Simulation summary

Ru2P2SeS [P-1], P-1 order with 57% unlike pairs; r²SCAN; theoretical band gap 0.46 eV
C22H28Ag2N4O10S2 [P-1]; HSE06; theoretical direct band gap 3.27 eV; theoretical Eg^SOC 3.20 eV